Calculations on UEuTe4 (Imm2, No. 44) with r2SCAN+rVV10 yield a N(EF) of 0.83 per eV per atom. With DFT (r2SCAN), we obtain for NbMnS2 (R3m, No. 160) a compression modulus of 113 GPa. With DFT (r2SCAN), we obtain for Fe4CoZnO8 (R3m, No. 160) a TMF of 709 K, a ΘCW of -862 K and a magnon energy bandwidth of 131 meV. Calculations on PdRh4Y5 (P4/mmm, No. 123) with DFT (r2SCAN) yield an Y 4d projected DOS at the Fermi level (states/eV per Y atom) of 0.39, a Rh 4d projected DOS at the Fermi level (states/eV per Rh atom) of 0.40 and a Pd 4d projected DOS at the Fermi level (states/eV per Pd atom) of 0.19. Calculations on Bi2ZnTi8 (C2/m, No. 12) with DFT (r2SCAN) (remark: metallic, and in good metals electrons carry most of the heat) yield a ratio of bulk to shear moduli (K/G) of 2.08, a longitudinal sound velocity vL of 4.77 km/s, a transverse speed of sound of 2.58 km/s, a mean sound velocity vm of 2.88 km/s, a Debye temperature of 324 K and a minimum lattice thermal conductivity of 0.79 W m-1 K-1. With HSE06+SOC, we obtain for velikite (SnHgCu2S4) an undoped Seebeck coefficient at 600 K in the density-of-states scattering model of -580 μV/K and an undoped Seebeck coefficient at 900 K in the density-of-states scattering model of -377 μV/K. With DFT (r2SCAN), we obtain for TlF3 (Pnma) (at 300 K) a median free path ℓ of the phonons that carry heat of 7.6 nm, a median group speed of heat-conducting phonon modes of 1.9 km/s and a median lifetime of heat-carrying phonons of 3.9 ps. With DFT (r2SCAN), we obtain for Zn3MgSr2 (Fmmm, No. 69) an average Bader charge of Sr of 1.32 e, an average Bader charge of Mg of 0.71 e and an average Bader charge of Zn of -1.11 e. Calculations on NbCsNa2O4 (I-42m, No. 121) (-3% biaxial strain in (001), no Poisson relaxation) with PET-OMAD-S (machine-learned potential) yield an E_strain of 12.10 meV per atom and a direction-averaged in-plane stress σip (positive for tension) of -3.962 GPa. Calculations on CuYb2BaO5 (Pnma, No. 62) with r2SCAN+U yield a ρ_calc of 8.73 g cm⁻³. Calculations on an yttrium–oxygen divacancy (VY–VO) in cubic yttrium oxide (Ia-3, No. 206) with DFT (r2SCAN) (remark: the host may rearrange around v_O–v_Y(+3); the host may rearrange around v_Y(+1)) yield an E_bind ((Vac_O-Vac_Y)^••• from Vac_O^•• + Vac_Y^•, energy released on pairing) of 1.12 eV. With CCSD(T) embedded in RPA+, we obtain for interstitial Cl diffusion in hexagonal boron nitride (q = -1) (remark: this method missed its lab check) a migration energy barrier Em within the (0 0 1) plane of 0.25 eV. With PBE0, we obtain for a complex of a Sc-for-Hf substitution and an Al-for-Zr substitution (ScHf–AlZr) in HZO (Pc, No. 7) (alloy with ordered site occupancy) (remark: Al_Zr–Sc_Hf can rearrange into a lower defect) an E_bind ((Al_Zr-Sc_Hf)′′ from Al_Zr′ + Sc_Hf′, energy released on pairing) of -0.07 eV. Calculations on tungsten tetraboride (P6_3/mmc, No. 194) with r2SCAN+D3 yield an elastic tensor component C33 of 1037 GPa, an elastic tensor component C44 of 182 GPa and an elastic tensor component C66 of 236 GPa. With r2SCAN+rVV10 shifted to the HSE06 gap, we obtain for CrKP2Se4S3 (C2, No. 5) a RI (long-wavelength limit) of 2.45, a high-frequency dielectric constant of 5.98, a n at 589 nm of 2.65, a Δn (long-wavelength limit) of 0.149, a birefringence (λ = 589 nm) of 0.221 and an E_onset (direct absorption, α = 1/μm) of 2.68 eV. With HISS, we obtain for HfMnH6 (R-3m, No. 166) a calculated band gap of 0.0 eV. Calculations on CaMo6S8 (R-3) with DFT (r2SCAN) yield a magnitude of the Mo quadrupole coupling constant of 1.55 MHz and a highest pure quadrupole resonance frequency of molybdenum of 0.413 MHz. Calculations on CsTaWO6 (Imma) with DFT (r2SCAN) yield a hole effective mass along the b axis of 1.4 mₑ, a mh* along c of 2.8 mₑ and a hole effective mass along the a axis of 5.1 mₑ. Calculations on PuCsO4 (P2_1/c, No. 14) (temperature: 300) with Boltzmann equation in PET-OMat, on a structure that the potential relaxed and DFT didn't (remark: without scattering by spins) yield a phononic thermal conductivity κph parallel to the crystallographic b axis at room temperature from the BTE with a machine learning potential (MLP) of 1.39 W m-1 K-1 and a c-axis lattice thermal conductivity at room temperature from the Boltzmann transport equation with a machine-learned potential of 1.50 W m-1 K-1. With r2SCAN shifted to the HSE06 gap, we obtain for TiCe6Si2S14 (P3, No. 143) a calculated absorption onset energy minus bandgap of 0.12 eV, an E_onset (direct absorption, α = 10/μm) of 1.34 eV, a coefficient of direct absorption for 589 nm light of 5.2 per μm and an ideal solar cell efficiency for a 0.5 μm thick absorber with direct absorption only of 28.7 %. With DFT (r2SCAN), we obtain for Zn2La8Si (C2/m, No. 12) an unscreened Drude ħω_p of 2.19 eV, a smallest eigenvalue of the unscreened plasma frequency tensor of 1.95 eV, an energy of the lowest-lying plasmon of 11.19 eV, a quasi-static Q_LSPR (−ε1/ε2) at 633 nm of 0.41, a solar absorptance at zero transmittance of 33 % and a visible light transmittance of a 10 nm film of 20 %. With DFT (r2SCAN), we obtain for BeZnO2 (Pna2_1, No. 33) a net spin moment of 0.0 Bohr magnetons per atom. Calculations on RhV2Ta (Ama2, No. 40) with DFT (r2SCAN) yield a mean atomic volume of 15 Å3/atom. With DFT (r2SCAN), we obtain for FeCaOS (P6_3mc, No. 186) a hole effective mass in the ab plane of 14 mₑ and a mh* along c of 4.5 mₑ.